{"compound": "YCuSn", "space_group": "P6₃/mmc", "method": "DFT (r2SCAN)", "nearest neighbours (Cu–Sn) [Å]": 2.58, "nearest neighbours (Y–Cu) [Å]": 3.20}
{"compound": "Sc₂Co₅NiB₂", "space_group": "P4/mbm", "method": "DFT (r2SCAN)", "nearest neighbours (Co–B) [Å]": 2.07, "nearest neighbours (Co–Ni) [Å]": 2.45, "nearest neighbours (Sc–B) [Å]": 2.47}
{"compound": "MnW₂Se₂S₄", "space_group": "Pc", "method": "r2SCAN+rVV10", "nearest neighbours (Mn–Se) [Å]": 2.41, "nearest neighbours (W–S) [Å]": 2.42}
{"compound": "RbBiGeSe3", "space_group": "P21/m", "method": "r2SCAN+rVV10", "nearest neighbours (Ge–Se) [Å]": 2.45, "nearest neighbours (Bi–Se) [Å]": 2.89, "nearest neighbours (Rb–Se) [Å]": 3.46}
{"compound": "W₂Mn₅AlB₂", "space_group": "P4/mbm", "method": "DFT (r2SCAN)", "nearest neighbours (Mn–B) [Å]": 2.12, "nearest neighbours (W–B) [Å]": 2.45, "nearest neighbours (Mn–Al) [Å]": 2.50}
{"compound": "TlCaGaO₄", "space_group": "Cmcm", "method": "DFT (r2SCAN)", "nearest neighbours (Ga–O) [Å]": 1.84, "nearest neighbours (Tl–O) [Å]": 2.11, "nearest neighbours (Ca–O) [Å]": 2.34}
{"compound": "SrPd₂AsP", "space_group": "I4mm", "method": "DFT (r2SCAN)", "nearest neighbours (As–P) [Å]": 2.40, "nearest neighbours (Pd–P) [Å]": 2.46, "nearest neighbours (Sr–As) [Å]": 3.25}
{"compound": "GeMoTe₆", "space_group": "C2/m", "method": "r2SCAN+rVV10", "nearest neighbours (Ge–Mo) [Å]": 2.64, "nearest neighbours (Ge–Te) [Å]": 2.71, "nearest neighbours (Mo–Te) [Å]": 2.81, "nearest neighbours (Te–Te) [Å]": 2.86}
{"compound": "CeO", "space_group": "Fm-3m", "method": "DFT (r2SCAN)", "nearest neighbours (Ce–O) [Å]": 2.51}
{"compound": "PtSiS", "space_group": "Pbca", "method": "DFT (r2SCAN)", "nearest neighbours (Si–S) [Å]": 2.21, "nearest neighbours (Pt–Si) [Å]": 2.36}
{"compound": "CoUS₃", "space_group": "Pnma", "method": "DFT (r2SCAN)", "nearest neighbours (Co–S) [Å]": 2.31, "nearest neighbours (U–S) [Å]": 2.69}
{"compound": "Pd2GeSb", "space_group": "Pmc21", "method": "DFT (r2SCAN)", "nearest neighbours (Pd–Ge) [Å]": 2.51, "nearest neighbours (Pd–Sb) [Å]": 2.65}
{"compound": "PbIn₂F₄", "space_group": "I4/mmm", "method": "r2SCAN+rVV10", "nearest neighbours (In–F) [Å]": 2.45, "nearest neighbours (Pb–F) [Å]": 2.53}
{"compound": "LaCoZr₂N₄", "space_group": "Cmcm", "method": "DFT (r2SCAN)", "nearest neighbours (Co–N) [Å]": 1.93, "nearest neighbours (Zr–N) [Å]": 2.14, "nearest neighbours (La–N) [Å]": 2.47}
{"compound": "C₁₄H₁₅NO₂", "space_group": "P2₁", "method": "r2SCAN+rVV10", "nearest neighbours (H–N) [Å]": 1.01, "nearest neighbours (C–H) [Å]": 1.08, "nearest neighbours (C–C) [Å]": 1.37, "nearest neighbours (C–O) [Å]": 1.42}
{"compound": "Ca₃PtIn₅", "space_group": "P6̄2m", "method": "DFT (r2SCAN)", "nearest neighbours (Pt–In) [Å]": 2.82, "nearest neighbours (In–In) [Å]": 3.08, "nearest neighbours (Ca–Pt) [Å]": 3.10}
{"compound": "Zr₂MnRu", "space_group": "P4/mmm", "method": "DFT (r2SCAN)", "nearest neighbours (Zr–Mn) [Å]": 2.84, "nearest neighbours (Zr–Ru) [Å]": 2.84}
{"compound": "antiperovskite Mn₃AgN", "space_group": "Pm3̄m", "method": "DFT (r2SCAN)", "nearest neighbours (Mn–N) [Å]": 2.01, "nearest neighbours (Mn–Ag) [Å]": 2.85}
{"compound": "Mg₂Ti₃O₈", "space_group": "P6₃mc", "method": "DFT (r2SCAN)", "nearest neighbours (Ti–O) [Å]": 1.91, "nearest neighbours (Mg–O) [Å]": 1.96}
{"compound": "HfCo₃Ga₂", "space_group": "Cmmm", "method": "DFT (r2SCAN)", "nearest neighbours (Co–Ga) [Å]": 2.51, "nearest neighbours (Hf–Co) [Å]": 2.57}
{"compound": "LuOAt", "space_group": "P4/nmm", "method": "r2SCAN+rVV10", "nearest neighbours (Lu–O) [Å]": 2.20, "nearest neighbours (Lu–At) [Å]": 3.39}
{"compound": "CuHfSn₂S₅", "space_group": "Cmc2₁", "method": "DFT (r2SCAN)", "nearest neighbours (Cu–S) [Å]": 2.27, "nearest neighbours (Hf–S) [Å]": 2.49, "nearest neighbours (Sn–S) [Å]": 2.60}
{"compound": "YPt₂Sn", "space_group": "P2₁/m", "method": "DFT (r2SCAN)", "nearest neighbours (Pt–Sn) [Å]": 2.73, "nearest neighbours (Y–Pt) [Å]": 2.97}
{"compound": "Ta₄C₃", "space_group": "R3m", "method": "DFT (r2SCAN)", "nearest neighbours (Ta–C) [Å]": 2.14}
{"compound": "Rh6Ir2Cu", "space_group": "C2/m", "method": "DFT (r2SCAN)", "nearest neighbours (Rh–Ir) [Å]": 2.65, "nearest neighbours (Rh–Cu) [Å]": 2.66}
{"compound": "Tl₄Mn₃InF₁₂", "space_group": "Im3̄m", "method": "r2SCAN+U", "nearest neighbours (Mn–F) [Å]": 2.07, "nearest neighbours (In–F) [Å]": 2.24, "nearest neighbours (Tl–F) [Å]": 3.04}
{"compound": "Y₃CTe₂", "space_group": "Immm", "method": "r2SCAN+rVV10", "nearest neighbours (Y–C) [Å]": 2.51, "nearest neighbours (Y–Te) [Å]": 3.01}
{"compound": "CsTlCrO₄", "space_group": "P2₁/m", "method": "DFT (r2SCAN)", "nearest neighbours (Cr–O) [Å]": 1.64, "nearest neighbours (Tl–O) [Å]": 2.64, "nearest neighbours (Cs–O) [Å]": 3.14}
{"compound": "Sc₅Zn₄Al", "space_group": "P4/mmm", "method": "DFT (r2SCAN)", "nearest neighbours (Sc–Zn) [Å]": 2.87, "nearest neighbours (Sc–Al) [Å]": 2.94}
{"compound": "Ti3Co2Au", "space_group": "P4/mmm", "method": "DFT (r2SCAN)", "nearest neighbours (Ti–Co) [Å]": 2.56, "nearest neighbours (Ti–Au) [Å]": 2.87}
{"compound": "Mg4IrBi", "space_group": "C2/c", "method": "DFT (r2SCAN)", "nearest neighbours (Mg–Ir) [Å]": 2.62, "nearest neighbours (Mg–Bi) [Å]": 3.01}
{"compound": "Ni₂SbO₃", "space_group": "P1̄", "method": "r2SCAN+U", "nearest neighbours (Ni–O) [Å]": 2.00, "nearest neighbours (Sb–O) [Å]": 2.02}